Compound & Symmetry & Case & Functional & Remark & Result \\
\hline
Ag$_{2}$InGaTe$_{4}$ & I$\bar{4}$ & Mg atom occupying an In lattice site & hybrid DFT (HSE06) & - & (0/1-) thermodynamic transition level above the valence band edge 0.04 eV; (0/1-) thermodynamic transition level below the conduction band edge 1.09 eV \\
CrSb3(PO4)6 & R3 & - & Boltzmann equation in r2SCAN+U & without scattering by spins & κ$_{L}$,max/κ$_{L}$,min (r2SCAN+U, 300 K) 1.08; lattice thermal conductivity along the least conductive direction at 300 K (r2SCAN+U) 1.60 W/mK; Tr(κ$_{ph}$)/3 at 300 K from the phonon Boltzmann equation at the r2SCAN+U level 1.65 W/mK \\
TiTeSe & P2$_{1}$/m & - & r2SCAN+rVV10 & - & principal component of the electric field gradient at the titanium site -2.38 ×10²¹ V/m²; electric field gradient asymmetry η at the titanium nucleus 0.14; abs(C$_{Q}$) for Ti 14.2 MHz; highest NQR transition frequency for Ti 3.04 MHz; principal component of the electric field gradient at the tellurium site 12.6 ×10²¹ V/m²; electric field gradient asymmetry η at the tellurium nucleus 0.83 \\
TiGe$_{2}$/β-Ga$_{2}$O$_{3}$ ($\bar{2}$01) interface & - & - & DFT (r2SCAN) & - & specific interface energy γ$_{i}$ -1.26 J m-2 \\